According to GGA-PBE, distrontium germanide (space group P42/mnm) has a computed E_gap of 0.00 eV. According to r2SCAN+rVV10, the (001) surface of CsIr2B2 (space group I4/mmm) has a work function φ of 1.57 eV. At the PET-OMat-S (machine-learned potential) level, CoPtAgAl3 (space group P4mm) shows a wavenumber of the lowest-lying optical phonon at the Brillouin zone centre (negative if imaginary) of 57.16 1/cm. In experiments on Al (Fm-3m), the shear modulus is 25 GPa, the Young's modulus is 70 GPa (fcc), the C11 is 108 GPa (fcc), the C12 is 62.6 GPa (single crystal, 293 K, ultrasonic) and the C44 is 28 GPa (fcc). According to PET-OMAD-S (machine-learned potential), aluminum has a G_VRH of 37.25 GPa, a polycrystalline Young's modulus (Hill) of 96.99 GPa, an elastic tensor component C11 of 122.0 GPa, an elastic tensor component C12 of 61.32 GPa, an elastic tensor component C44 of 42.71 GPa and a largest normal-mode wavenumber at the simulation cell's Brillouin-zone center of 310.8 1/cm. According to r2SCAN with independent particles and r2SCAN's gap, perovskite cesium cadmium fluoride (gap: own, wavelength: 589, thickness: 500) has an ion-clamped dielectric constant within the independent-particle approximation (IPA) of 2.61. At the PBE+U level, NaV2F6 (space group C2/m) shows a ρ of 3.21 g cm⁻³. According to GGA-PBEsol, NaTlO2 (space group R-3m) (P = 3 GPa) has a wavenumber of the lowest-lying optical phonon at the Brillouin zone centre (negative if imaginary) of 147.0 1/cm, an average lattice thermal conductivity at room temperature of 6.503 W/mK, a basal-plane (⊥ c) lattice thermal conductivity at room temperature of 7.482 W/mK, a κL,c(300 K) of 4.543 W/mK and a mean phonon thermal conductivity κph at room temperature, excluding phonon-isotope scattering of 6.512 W/mK. According to mBJ, CsZnCl3 (space group Pm-3m) has a computed lowest direct band-gap energy E_dir of 3.868 eV.